DFT results

Formula  Symmetry  Functional  Remark  Result
orthorhombic ZnCd<sub>2</sub>O<sub>3</sub>  Imm2, No. 44  r²SCAN  -  volume of the conventional unit cell 175.4 Å³; number of atoms in the cell 12
half-Heusler SnNiTh  -  r²SCAN  -  volume of the unit cell (12 atoms) 282.5 Å³
tetragonal GeV<sub>4</sub>Se<sub>8</sub>  I-4m2, No. 119  r²SCAN  -  conventional cell volume (26 atoms) 560.3 Å³; volume per atom 21.55 Å³
Sr2Ni2SnGe3  Cm  r²SCAN  -  unit cell volume 668.3 Å³; number of atoms in the cell 32
α-PbO2-type GeO<sub>2</sub>  -  GGA-PBEsol  -  cell volume (12 atoms) 110.8 Å³; volume per atom 9.232 Å³
tetragonal Ni<sub>2</sub>GeSi  P4/mmm, No. 123  GGA-PBE  -  unit cell volume 50.79 Å³; number of formula units Z 1
rhombohedral AuAg<sub>3</sub>S<sub>2</sub>  R-3m, No. 166  MS1  -  volume of the conventional unit cell (hexagonal axes, 18 atoms) 462.2 Å³
Cd2MnSe3  P63mc  GGA-PBEsol  not the ground state  cell volume V 322.3 Å³; number of atoms in the cell 12
trigonal Au<sub>2</sub>LaSrSb<sub>2</sub>  P-3m1, No. 164  LDA  -  unit cell volume (Z = 1) 156.6 Å³
monoclinic SnSi<sub>2</sub>O<sub>6</sub>  C2, No. 5  rigid-ion Morse (force field)  -  unit cell volume 266.9 Å³; number of formula units Z 2; volume per atom 14.83 Å³
orthorhombic SiB<sub>3</sub>  Imma, No. 74  HSE  -  unit cell volume (64 atoms) 647.0 Å³
Mg6Ag2Ga  P-3m1  r²SCAN  -  unit cell volume (9 atoms) 173.9 Å³
trigonal Al<sub>6</sub>ZnAg<sub>3</sub>  P-3m1, No. 164  SevenNet-l3i5 (machine-learned potential)  -  volume of the conventional unit cell (Z = 1) 168.8 Å³; volume per atom 16.88 Å³
tetragonal HfCo<sub>2</sub>Si<sub>2</sub>  I4/mmm, No. 139  LDA  -  unit cell volume 127.3 Å³; number of atoms in the cell 10
Ag2Ge2RuS5  P1  r²SCAN+rVV10  -  volume of the conventional unit cell 1589 Å³; number of formula units Z 8
Ti2ZnB2  Cmmm  r²SCAN  -  unit-cell volume 111.3 Å³; number of atoms in the cell 10
cubic Sn<sub>2</sub>Ni  Fm-3m, No. 225  OFR2  -  unit cell volume 237.3 Å³; number of formula units Z 4
La7Cu8RhO16  P2/m  r²SCANh  -  unit cell volume (Z = 1) 546.9 Å³
tetragonal MnNiLiF<sub>6</sub>  P4<sub>2</sub>nm, No. 102  r²SCAN+U  -  volume of the unit cell 198.5 Å³; number of formula units Z 2
body-centered cubic Nb  -  r²SCAN  -  unit cell volume 36.01 Å³; number of atoms in the cell 2
TaAl2Cu  P4/mmm  SevenNet-l3i5 (machine-learned potential)  -  cell volume 59.39 Å³; number of atoms in the cell 4; volume per atom 14.85 Å³
hexagonal VMg<sub>2</sub>Se<sub>4</sub>F  P6<sub>3</sub>/mmc, No. 194  r²SCAN+rVV10  -  unit cell volume (16 atoms) 354.7 Å³; volume per atom 22.17 Å³
monoclinic CdZnO<sub>2</sub>  Cm, No. 8  PET-OMAD-S (machine-learned potential)  -  conventional cell volume 220.9 Å³; number of atoms in the cell 16
hexagonal VSrO<sub>3</sub>F  P-62m, No. 189  r²SCAN  -  unit cell volume (18 atoms) 274.7 Å³
chalcopyrite CuInS2  I-42d  PET-MAD-S 1.6 (machine-learned potential)  -  conventional cell volume 339.4 Å³; number of atoms in the cell 16
trigonal GaCrTaC  P-3m1, No. 164  GGA-PBEsol  -  volume of the unit cell 99.53 Å³; number of atoms in the cell 8
Ti3SnS8  P-4m2  GGA-PBE  -  conventional cell volume (12 atoms) 233.9 Å³
LaIr3Pb2  P6/mmm  optB88-vdW  -  conventional cell volume (6 atoms) 132.3 Å³
orthorhombic In<sub>2</sub>CuAg  Pmmm, No. 47  r²SCAN  -  unit-cell volume 75.25 Å³; number of formula units Z 1
tetragonal ScFeSr<sub>2</sub>AsO<sub>3</sub>  P4/nmm, No. 129  r²SCAN  -  unit-cell volume (16 atoms) 261.9 Å³
tetragonal Ga<sub>2</sub>CuLiTe<sub>4</sub>  I-4, No. 82  LDA  -  conventional cell volume 429.2 Å³; number of atoms in the cell 16; volume per atom 26.82 Å³
tetragonal MoAs  I4<sub>1</sub>md, No. 109  LAK  -  cell volume V (Z = 4) 133.2 Å³